Calculated properties

With HSE06 hybrid DFT, we obtain for W2SO5 [No. 99] (remark: doubtful: the cell and its end members may not have kept one structure) a formation energy referenced to the P4/nmm phases of WO3 and WS3 of 9.751 meV per atom.